Q: What does r2SCAN+rVV10 give for GaGeSb [P-3m1]?
A: The vibrational entropy (50 K) is 16.8 J/(mol K), the vibrational entropy (100 K) is 42.0 J/(mol K), the vibrational entropy (200 K) is 82.8 J/(mol K), the vibrational entropy (298 K) is 110.1 J/(mol K), the vibrational entropy (600 K) is 160.8 J/(mol K) and the vibrational entropy (1000 K) is 198.6 J/(mol K).

Task: estimate the r2SCAN+U result for monoclinic Li₂MnO₈S₂ [P2₁/c].
Answer: vibrational entropy (50 K) 16 J/(mol K), vibrational entropy (100 K) 58 J/(mol K), vibrational entropy (200 K) 146 J/(mol K), vibrational entropy (298 K) 221 J/(mol K), vibrational entropy (600 K) 395 J/(mol K) and vibrational entropy (1000 K) 545 J/(mol K)

Task: estimate the r2SCAN+rVV10 result for Cs2KAs [P63/mmc].
Answer: vibrational entropy (50 K) 57.6 J/(mol K), vibrational entropy (100 K) 114.4 J/(mol K), vibrational entropy (200 K) 179.6 J/(mol K), vibrational entropy (298 K) 218.8 J/(mol K), vibrational entropy (600 K) 288.4 J/(mol K) and vibrational entropy (1000 K) 339.2 J/(mol K)

Q: What does DFT-r2SCAN give for monoclinic Na₂C₂O₄N₈·3H₂O [C2]?
A: The vibrational entropy (50 K) is 40 J/(mol K), the vibrational entropy (100 K) is 120 J/(mol K), the vibrational entropy (200 K) is 262 J/(mol K), the vibrational entropy (298 K) is 382 J/(mol K), the vibrational entropy (600 K) is 660 J/(mol K) and the vibrational entropy (1000 K) is 912 J/(mol K).

Q: What does r2SCAN+rVV10 give for monoclinic ordered Ba₂AuAs₀.₅P₀.₅ [P2/m]?
A: The vibrational entropy (50 K) is 46.8 J/(mol K), the vibrational entropy (100 K) is 98.4 J/(mol K), the vibrational entropy (200 K) is 161.6 J/(mol K), the vibrational entropy (298 K) is 200.4 J/(mol K), the vibrational entropy (600 K) is 269.2 J/(mol K) and the vibrational entropy (1000 K) is 320.4 J/(mol K).

Q: What does DFT-r2SCAN give for tetragonal CoO₃PScSr₂ [P4/nmm]?
A: The vibrational entropy (50 K) is 16.0 J/(mol K), the vibrational entropy (100 K) is 57.6 J/(mol K), the vibrational entropy (200 K) is 139.2 J/(mol K), the vibrational entropy (298 K) is 201.6 J/(mol K), the vibrational entropy (600 K) is 328.8 J/(mol K) and the vibrational entropy (1000 K) is 427.2 J/(mol K).

Q: What does r2SCAN+U+rVV10 give for rhombohedral Mn₃O₈Pd [R3̄m]?
A: The vibrational entropy (100 K) is 31 J/(mol K), the vibrational entropy (200 K) is 96 J/(mol K), the vibrational entropy (298 K) is 166 J/(mol K), the vibrational entropy (600 K) is 336 J/(mol K) and the vibrational entropy (1000 K) is 479 J/(mol K).

Task: estimate the DFT-r2SCAN result for CaMgNi4 [F-43m].
Answer: vibrational entropy (50 K) 10.2 J/(mol K), vibrational entropy (100 K) 48.6 J/(mol K), vibrational entropy (200 K) 124.2 J/(mol K), vibrational entropy (298 K) 178.2 J/(mol K), vibrational entropy (600 K) 278.4 J/(mol K) and vibrational entropy (1000 K) 354.0 J/(mol K)

Q: What does r2SCAN+rVV10 give for rhombohedral ordered Sr₀.₅Ca₀.₅Te₀.₅Se₀.₅ [R3m]?
A: The vibrational entropy (50 K) is 10.4 J/(mol K), the vibrational entropy (100 K) is 31.4 J/(mol K), the vibrational entropy (200 K) is 61.2 J/(mol K), the vibrational entropy (298 K) is 80.2 J/(mol K), the vibrational entropy (600 K) is 114.4 J/(mol K) and the vibrational entropy (1000 K) is 139.8 J/(mol K).

Q: What does DFT-r2SCAN give for monoclinic O₄TeZn [C2/c]?
A: The vibrational entropy (50 K) is 10.8 J/(mol K), the vibrational entropy (100 K) is 31.8 J/(mol K), the vibrational entropy (200 K) is 76.8 J/(mol K), the vibrational entropy (298 K) is 116.4 J/(mol K), the vibrational entropy (600 K) is 204.6 J/(mol K) and the vibrational entropy (1000 K) is 276.6 J/(mol K).

Task: estimate the r2SCAN+rVV10 result for tetragonal AlBaGaTe₄ [P4/nbm].
Answer: vibrational entropy (50 K) 58.1 J/(mol K), vibrational entropy (100 K) 133.0 J/(mol K), vibrational entropy (200 K) 234.5 J/(mol K), vibrational entropy (298 K) 299.6 J/(mol K), vibrational entropy (600 K) 418.6 J/(mol K) and vibrational entropy (1000 K) 507.5 J/(mol K)

Q: What does r2SCAN+rVV10 give for trigonal ordered In₀.₅Ga₀.₅Se₀.₅S₀.₅ [P3̄m1]?
A: The vibrational entropy (50 K) is 10.6 J/(mol K), the vibrational entropy (100 K) is 26.8 J/(mol K), the vibrational entropy (200 K) is 52.6 J/(mol K), the vibrational entropy (298 K) is 70.6 J/(mol K), the vibrational entropy (600 K) is 104.2 J/(mol K) and the vibrational entropy (1000 K) is 129.4 J/(mol K).

Task: estimate the r2SCAN+rVV10 result for monoclinic AuSbTe [C2/c].
Answer: vibrational entropy (50 K) 26.4 J/(mol K), vibrational entropy (100 K) 61.8 J/(mol K), vibrational entropy (200 K) 108.0 J/(mol K), vibrational entropy (298 K) 136.8 J/(mol K), vibrational entropy (600 K) 188.7 J/(mol K) and vibrational entropy (1000 K) 226.5 J/(mol K)

Q: What does DFT-r2SCAN give for monoclinic NbO₅Ta [Cc]?
A: The vibrational entropy (50 K) is 11.2 J/(mol K), the vibrational entropy (100 K) is 37.1 J/(mol K), the vibrational entropy (200 K) is 93.1 J/(mol K), the vibrational entropy (298 K) is 140.7 J/(mol K), the vibrational entropy (600 K) is 243.6 J/(mol K) and the vibrational entropy (1000 K) is 327.6 J/(mol K).

Task: estimate the DFT-r2SCAN result for monoclinic Li₃O₄Ru [P2/c].
Answer: vibrational entropy (100 K) 20.8 J/(mol K), vibrational entropy (200 K) 75.2 J/(mol K), vibrational entropy (298 K) 128.8 J/(mol K), vibrational entropy (600 K) 248.0 J/(mol K) and vibrational entropy (1000 K) 344.8 J/(mol K)

Task: estimate the DFT-r2SCAN result for matlockite-type BaClF [P4/nmm].
Answer: vibrational entropy (50 K) 12.3 J/(mol K), vibrational entropy (100 K) 38.1 J/(mol K), vibrational entropy (200 K) 79.2 J/(mol K), vibrational entropy (298 K) 106.8 J/(mol K), vibrational entropy (600 K) 157.5 J/(mol K) and vibrational entropy (1000 K) 195.6 J/(mol K)

Task: estimate the DFT-r2SCAN result for orthorhombic Ag₂S₄SnSr [I222].
Answer: vibrational entropy (50 K) 58.4 J/(mol K), vibrational entropy (100 K) 133.6 J/(mol K), vibrational entropy (200 K) 241.6 J/(mol K), vibrational entropy (298 K) 313.6 J/(mol K), vibrational entropy (600 K) 448.8 J/(mol K) and vibrational entropy (1000 K) 549.6 J/(mol K)

Task: estimate the DFT-r2SCAN result for tetragonal Dy₅Ni₂Sb [I4/mcm].
Answer: vibrational entropy (50 K) 68.8 J/(mol K), vibrational entropy (100 K) 167.2 J/(mol K), vibrational entropy (200 K) 292.8 J/(mol K), vibrational entropy (298 K) 370.4 J/(mol K), vibrational entropy (600 K) 508.0 J/(mol K) and vibrational entropy (1000 K) 609.6 J/(mol K)

Experiment gives AlClO (phase not stated) a standard entropy of 54.4 J/(mol K) (298 K).
Q: What does r2SCAN+rVV10 give for orthorhombic AlClO [Pca2₁]?
A: The vibrational entropy (50 K) is 7.8 J/(mol K), the vibrational entropy (100 K) is 21.9 J/(mol K), the vibrational entropy (200 K) is 45.9 J/(mol K), the vibrational entropy (298 K) is 65.4 J/(mol K), the vibrational entropy (600 K) is 109.2 J/(mol K) and the vibrational entropy (1000 K) is 145.2 J/(mol K).

Task: estimate the r2SCAN+rVV10 result for orthorhombic GaSbSe₅Sr₂ [Cmc2₁].
Answer: vibrational entropy (50 K) 55.8 J/(mol K), vibrational entropy (100 K) 149.4 J/(mol K), vibrational entropy (200 K) 282.6 J/(mol K), vibrational entropy (298 K) 367.2 J/(mol K), vibrational entropy (600 K) 521.1 J/(mol K) and vibrational entropy (1000 K) 635.4 J/(mol K)

Q: What does r2SCAN+rVV10 give for orthorhombic Al₂As₆Sr₅ [Pbam]?
A: The vibrational entropy (50 K) is 53 J/(mol K), the vibrational entropy (100 K) is 170 J/(mol K), the vibrational entropy (200 K) is 352 J/(mol K), the vibrational entropy (298 K) is 472 J/(mol K), the vibrational entropy (600 K) is 693 J/(mol K) and the vibrational entropy (1000 K) is 857 J/(mol K).

Q: What does r2SCAN+U give for rhombohedral Cr₂MoO₆V [R3]?
A: The vibrational entropy (50 K) is 4 J/(mol K), the vibrational entropy (100 K) is 24 J/(mol K), the vibrational entropy (200 K) is 88 J/(mol K), the vibrational entropy (298 K) is 153 J/(mol K), the vibrational entropy (600 K) is 300 J/(mol K) and the vibrational entropy (1000 K) is 421 J/(mol K).

Task: estimate the DFT-r2SCAN result for hexagonal S₈Ta₅ [P6₃/mmc].
Answer: vibrational entropy (50 K) 23 J/(mol K), vibrational entropy (100 K) 87 J/(mol K), vibrational entropy (200 K) 221 J/(mol K), vibrational entropy (298 K) 326 J/(mol K), vibrational entropy (600 K) 537 J/(mol K) and vibrational entropy (1000 K) 699 J/(mol K)

Q: What does DFT-r2SCAN give for tetragonal IrO₆TaZn [P4₂nm]?
A: The vibrational entropy (50 K) is 11.7 J/(mol K), the vibrational entropy (100 K) is 44.1 J/(mol K), the vibrational entropy (200 K) is 114.3 J/(mol K), the vibrational entropy (298 K) is 175.5 J/(mol K), the vibrational entropy (600 K) is 309.6 J/(mol K) and the vibrational entropy (1000 K) is 418.5 J/(mol K).

Task: estimate the DFT-r2SCAN result for cubic Al₃B₆Co₂₀ [Fm3̄m].
Answer: vibrational entropy (50 K) 23 J/(mol K), vibrational entropy (100 K) 136 J/(mol K), vibrational entropy (200 K) 409 J/(mol K), vibrational entropy (298 K) 632 J/(mol K), vibrational entropy (600 K) 1090 J/(mol K) and vibrational entropy (1000 K) 1450 J/(mol K)

Q: What does r2SCAN+rVV10 give for tetragonal BiLa₂ [I4/mmm]?
A: The vibrational entropy (50 K) is 30.0 J/(mol K), the vibrational entropy (100 K) is 70.2 J/(mol K), the vibrational entropy (200 K) is 118.8 J/(mol K), the vibrational entropy (298 K) is 147.9 J/(mol K), the vibrational entropy (600 K) is 200.1 J/(mol K) and the vibrational entropy (1000 K) is 238.2 J/(mol K).

Task: estimate the DFT-r2SCAN result for monoclinic Ca₂O₆SbY [Pc].
Answer: vibrational entropy (50 K) 12 J/(mol K), vibrational entropy (100 K) 48 J/(mol K), vibrational entropy (200 K) 129 J/(mol K), vibrational entropy (298 K) 200 J/(mol K), vibrational entropy (600 K) 352 J/(mol K) and vibrational entropy (1000 K) 474 J/(mol K)

Task: estimate the DFT-r2SCAN result for chalcopyrite BCuS₂.
Answer: vibrational entropy (50 K) 5.2 J/(mol K), vibrational entropy (100 K) 20.4 J/(mol K), vibrational entropy (200 K) 53.2 J/(mol K), vibrational entropy (298 K) 81.6 J/(mol K), vibrational entropy (600 K) 142.0 J/(mol K) and vibrational entropy (1000 K) 190.8 J/(mol K)

Q: What does r2SCAN+rVV10 give for LaInS3 [P21/m]?
A: The vibrational entropy (50 K) is 23.0 J/(mol K), the vibrational entropy (100 K) is 62.5 J/(mol K), the vibrational entropy (200 K) is 127.0 J/(mol K), the vibrational entropy (298 K) is 171.5 J/(mol K), the vibrational entropy (600 K) is 255.5 J/(mol K) and the vibrational entropy (1000 K) is 318.0 J/(mol K).

Task: estimate the r2SCAN+rVV10 result for cubic AgBi₅Te₈ [F4̄3m].
Answer: vibrational entropy (50 K) 192 J/(mol K), vibrational entropy (100 K) 381 J/(mol K), vibrational entropy (200 K) 606 J/(mol K), vibrational entropy (298 K) 742 J/(mol K), vibrational entropy (600 K) 986 J/(mol K) and vibrational entropy (1000 K) 1163 J/(mol K)

Task: estimate the r2SCAN+U result for sarcopside Fe₃O₈P₂.
Answer: vibrational entropy (50 K) 12 J/(mol K), vibrational entropy (100 K) 52 J/(mol K), vibrational entropy (200 K) 144 J/(mol K), vibrational entropy (298 K) 224 J/(mol K), vibrational entropy (600 K) 402 J/(mol K) and vibrational entropy (1000 K) 554 J/(mol K)

Task: estimate the r2SCAN+rVV10 result for cubic LaP₃Sr₃ [P2₁3].
Answer: vibrational entropy (50 K) 29.4 J/(mol K), vibrational entropy (100 K) 90.3 J/(mol K), vibrational entropy (200 K) 186.9 J/(mol K), vibrational entropy (298 K) 251.3 J/(mol K), vibrational entropy (600 K) 370.3 J/(mol K) and vibrational entropy (1000 K) 458.5 J/(mol K)